Simulation summary

## HfAu6Zn5 (space group P2/m)
r2SCAN results
hafnium 5d occupation number per atom: 3.5
mean energy of the filled hafnium 5d states measured from the Fermi level: -3.27 eV
gold 5d occupation number per atom: 9.7
mean energy of the filled gold 5d states measured from the Fermi level: -5.27 eV
zinc 3d occupation number per atom: 10
mean energy of the filled zinc 3d states measured from the Fermi level: -7.93 eV

## FrSi(P2O7)F (space group P21)
r2SCAN results
fluorine 2p occupation number per atom: 5.7
normalized first moment of the occupied F 2p projected density of states about the VBM: -3.40 eV

## Na2Sr3Cl8 (space group C2/m)
r2SCAN+rVV10 results
chlorine 3p occupation number per atom: 5.8
normalized first moment of the occupied Cl 3p projected density of states about the VBM: -0.87 eV

## CaLa3Co2O8 (space group Cm)
r2SCAN+U results
lanthanum 5d occupation number per atom: 1.2
normalized first moment of the occupied La 5d projected density of states about the VBM: -3.31 eV
lanthanum 4f occupation number per atom: 0.2
normalized first moment of the occupied La 4f projected density of states about the VBM: -2.44 eV
cobalt 3d occupation number per atom: 7.1
normalized first moment of the occupied Co 3d projected density of states about the VBM: -3.37 eV

## La2Pd4Al3 (space group Cmce)
r2SCAN results
aluminum 3p occupation number per atom: 2.1
mean energy of the filled aluminum 3p states measured from the Fermi level: -2.84 eV

## zinc antimonite (space group P42/mbc)
r2SCAN results
zinc 3d occupation number per atom: 9.9
normalized first moment of the occupied Zn 3d projected density of states about the VBM: -4.22 eV
antimony 5s occupation number per atom: 1.5
normalized first moment of the occupied Sb 5s projected density of states about the VBM: -6.11 eV
antimony 5p occupation number per atom: 1.6
normalized first moment of the occupied Sb 5p projected density of states about the VBM: -3.37 eV

## PtTeS (space group P3m1)
r2SCAN+rVV10 results
platinum 5d occupation number per atom: 8.5
mean energy of the filled platinum 5d states measured from the Fermi level: -4.47 eV
tellurium 5s occupation number per atom: 1.9
mean energy of the filled tellurium 5s states measured from the Fermi level: -12.18 eV
tellurium 5p occupation number per atom: 3.9
mean energy of the filled tellurium 5p states measured from the Fermi level: -4.31 eV

## SrMgSn (space group P63mc)
r2SCAN results
tin 5s occupation number per atom: 1.7
mean energy of the filled tin 5s states measured from the Fermi level: -7.44 eV
tin 5p occupation number per atom: 4.4
mean energy of the filled tin 5p states measured from the Fermi level: -1.93 eV

## ScRu4ZnGa2 (space group P4/mmm)
r2SCAN results
gallium 4s occupation number per atom: 1.1
mean energy of the filled gallium 4s states measured from the Fermi level: -7.02 eV
gallium 4p occupation number per atom: 2.3
mean energy of the filled gallium 4p states measured from the Fermi level: -3.25 eV

## MgAgAl (space group Amm2)
r2SCAN results
silver 4d occupation number per atom: 9.8
mean energy of the filled silver 4d states measured from the Fermi level: -5.74 eV
aluminum 3p occupation number per atom: 2.9
mean energy of the filled aluminum 3p states measured from the Fermi level: -3.52 eV

## Na3Mg2CoO6 (space group C2/m)
r2SCAN+U results
cobalt 3d occupation number per atom: 6.7
normalized first moment of the occupied Co 3d projected density of states about the VBM: -4.50 eV
oxygen 2p occupation number per atom: 5.2
normalized first moment of the occupied O 2p projected density of states about the VBM: -1.70 eV

## Mg2Cu2Zn (space group C2/c)
r2SCAN results
copper 3d occupation number per atom: 9.8
mean energy of the filled copper 3d states measured from the Fermi level: -3.34 eV
zinc 3d occupation number per atom: 10
mean energy of the filled zinc 3d states measured from the Fermi level: -7.58 eV

## Sr6Co5O15 (space group C2)
r2SCAN+U results
cobalt 3d occupation number per atom: 7.0
normalized first moment of the occupied Co 3d projected density of states about the VBM: -3.02 eV
oxygen 2p occupation number per atom: 5.1
normalized first moment of the occupied O 2p projected density of states about the VBM: -2.67 eV

## CoNiIrGa (space group F-43m)
r2SCAN results
cobalt 3d occupation number per atom: 7.8
mean energy of the filled cobalt 3d states measured from the Fermi level: -2.39 eV
nickel 3d occupation number per atom: 8.7
mean energy of the filled nickel 3d states measured from the Fermi level: -2.48 eV
iridium 5d occupation number per atom: 8.2
mean energy of the filled iridium 5d states measured from the Fermi level: -3.26 eV

## C24H38N4NiO4P2S4 (space group P-1)
r2SCAN+rVV10 results
sulfur 3p occupation number per atom: 4.6
normalized first moment of the occupied S 3p projected density of states about the VBM: -2.26 eV

## Au2Sb3 (space group R-3m)
r2SCAN results
gold 5d occupation number per atom: 9.6
mean energy of the filled gold 5d states measured from the Fermi level: -4.85 eV
antimony 5s occupation number per atom: 1.8
mean energy of the filled antimony 5s states measured from the Fermi level: -9.21 eV
antimony 5p occupation number per atom: 3.3
mean energy of the filled antimony 5p states measured from the Fermi level: -3.32 eV